Simulation summary

* Li5Ni3Sn2O10 [P-1, triclinic]: r2SCAN+U formation energy per atom -1.81 eV/atom
* TaNi4B2 [Cmmm, orthorhombic]: r2SCAN formation energy per atom -0.39 eV/atom
* HfNb2O7 [P21/c, monoclinic]: r2SCAN+rVV10 formation energy per atom -3.19 eV/atom
* Rb2OsO4 [I-42m, tetragonal]: PBEsol formation energy per atom -1.36 eV/atom
* Ca0.5Ni0.5Nb2O6 [Pbcn, orthorhombic], random substitutional alloy: r2SCAN+U formation energy per atom -2.92 eV/atom
* In4NP2Sb [P3m1]: PET-MAD-S 1.6 (machine-learned potential) formation energy per atom -0.08 eV/atom
* LiBaInBr4 [P21/m, monoclinic]: r2SCAN+rVV10 formation energy per atom -1.75 eV/atom
* Cu2GaVS4 [I-4, tetragonal]: PBEsol formation energy per atom -0.57 eV/atom
* La6PtGa2 [P-62m, hexagonal]: r2SCAN formation energy per atom -0.61 eV/atom
* Cd5S2Te3 [I-4m2]: LDA formation energy per atom -0.46 eV/atom
* MgHfCo2 [P4/mmm, tetragonal]: r2SCAN formation energy per atom -0.16 eV/atom
* Ba2RhPdGe [P4/nmm, tetragonal]: r2SCAN formation energy per atom -0.65 eV/atom